CeY$_{2}$Cu$_{2}$Al$_{7}$ (R$\bar{3}$m) by r2SCAN → energy above the convex hull 0.0 meV atom⁻¹, energy of cohesion 4.30 eV atom⁻¹, density of states at the Fermi level 0.47 per eV per atom, Sommerfeld constant without mass enhancement 13.3 mJ/(mol K²), mass per unit volume 4.70 g/cm^3
CrNbS4 (P2/m) by r2SCAN+rVV10 → energy above the convex hull 53 meV atom⁻¹, energy of cohesion 4.83 eV atom⁻¹, density of states at the Fermi level 0.12 per eV per atom, Sommerfeld constant without mass enhancement 1.68 mJ/(mol K²), mass per unit volume 3.85 g/cm^3
Ag$_{7}$Au$_{2}$Al$_{2}$ (C2/m) by r2SCAN → energy above the convex hull 74 meV atom⁻¹, energy of cohesion 3.18 eV atom⁻¹, density of states at the Fermi level 0.26 per eV per atom, Sommerfeld constant without mass enhancement 6.8 mJ/(mol K²), mass per unit volume 10.52 g/cm^3, formation enthalpy with spin-orbit coupling -0.088 eV atom⁻¹
LaHf$_{2}$Sn (Cmcm) by r2SCAN → energy above the convex hull 0.0 meV atom⁻¹, energy of cohesion 5.48 eV atom⁻¹, density of states at the Fermi level 0.54 per eV per atom, Sommerfeld constant without mass enhancement 5.12 mJ/(mol K²), mass per unit volume 9.30 g/cm^3, formation enthalpy with spin-orbit coupling -0.504 eV atom⁻¹
La$_{6}$AlSn (P4/mmm) by r2SCAN → energy above the convex hull 19 meV atom⁻¹, energy of cohesion 4.19 eV atom⁻¹, density of states at the Fermi level 1.22 per eV per atom, Sommerfeld constant without mass enhancement 22.96 mJ/(mol K²), mass per unit volume 6.41 g/cm^3, formation enthalpy with spin-orbit coupling -0.388 eV atom⁻¹
BaCaPd$_{2}$P$_{2}$ (P$\bar{3}$m1) by r2SCAN → energy above the convex hull 29 meV atom⁻¹, energy of cohesion 4.27 eV atom⁻¹, density of states at the Fermi level 0.58 per eV per atom, Sommerfeld constant without mass enhancement 8.16 mJ/(mol K²), mass per unit volume 5.68 g/cm^3
Mn$_{4}$Ni$_{15}$Pd (P4/mmm) by r2SCAN → energy above the convex hull 27 meV atom⁻¹, energy of cohesion 4.49 eV atom⁻¹, density of states at the Fermi level 0.57 per eV per atom, Sommerfeld constant without mass enhancement 26.8 mJ/(mol K²), mass per unit volume 8.87 g/cm^3
Sr$_{4}$InS$_{5}$ (I4) by r2SCAN+rVV10 → energy above the convex hull 76 meV atom⁻¹, energy of cohesion 4.64 eV atom⁻¹, density of states at the Fermi level 0.15 per eV per atom, Sommerfeld constant without mass enhancement 3.4 mJ/(mol K²), mass per unit volume 3.93 g/cm^3
Ni$_{2}$GeS$_{3}$ (Cc) by r2SCAN → energy above the convex hull 106 meV atom⁻¹, energy of cohesion 4.02 eV atom⁻¹, density of states at the Fermi level 0.62 per eV per atom, Sommerfeld constant without mass enhancement 8.70 mJ/(mol K²), mass per unit volume 4.64 g/cm^3
Ti4Mo2Zn3C3 (C2/c) by r2SCAN → energy above the convex hull 103 meV atom⁻¹, energy of cohesion 5.26 eV atom⁻¹, density of states at the Fermi level 0.69 per eV per atom, Sommerfeld constant without mass enhancement 19.4 mJ/(mol K²), mass per unit volume 6.34 g/cm^3
Y$_{2}$PtSi (Amm2) by r2SCAN → energy above the convex hull 5 meV atom⁻¹, energy of cohesion 5.77 eV atom⁻¹, density of states at the Fermi level 0.54 per eV per atom, Sommerfeld constant without mass enhancement 5.12 mJ/(mol K²), mass per unit volume 7.46 g/cm^3, formation enthalpy with spin-orbit coupling -1.113 eV atom⁻¹
La$_{2}$InSb (Cmcm) by r2SCAN+rVV10 → energy above the convex hull 37 meV atom⁻¹, energy of cohesion 4.53 eV atom⁻¹, density of states at the Fermi level 0.45 per eV per atom, Sommerfeld constant without mass enhancement 4.24 mJ/(mol K²), mass per unit volume 6.24 g/cm^3, formation enthalpy with spin-orbit coupling -1.061 eV atom⁻¹
Rh$_{2}$Te (Pnma) by r2SCAN → energy above the convex hull 88 meV atom⁻¹, energy of cohesion 4.56 eV atom⁻¹, density of states at the Fermi level 0.26 per eV per atom, Sommerfeld constant without mass enhancement 1.86 mJ/(mol K²), mass per unit volume 10.96 g/cm^3, formation enthalpy with spin-orbit coupling -0.161 eV atom⁻¹
FeCuSb4 (P2/m) by r2SCAN → energy above the convex hull 91 meV atom⁻¹, energy of cohesion 3.03 eV atom⁻¹, density of states at the Fermi level 0.43 per eV per atom, Sommerfeld constant without mass enhancement 6.06 mJ/(mol K²), mass per unit volume 7.55 g/cm^3, formation enthalpy with spin-orbit coupling 0.092 eV atom⁻¹
SrSnAs (P4/nmm) by r2SCAN+rVV10 → energy above the convex hull 0.0 meV atom⁻¹, energy of cohesion 3.73 eV atom⁻¹, density of states at the Fermi level 0.29 per eV per atom, Sommerfeld constant without mass enhancement 2.04 mJ/(mol K²), mass per unit volume 5.23 g/cm^3, formation enthalpy with spin-orbit coupling -0.906 eV atom⁻¹
Zr$_{4}$Ti$_{2}$In$_{3}$C$_{3}$ (C2/c) by r2SCAN → energy above the convex hull 22 meV atom⁻¹, energy of cohesion 5.98 eV atom⁻¹, density of states at the Fermi level 0.27 per eV per atom, Sommerfeld constant without mass enhancement 7.7 mJ/(mol K²), mass per unit volume 6.74 g/cm^3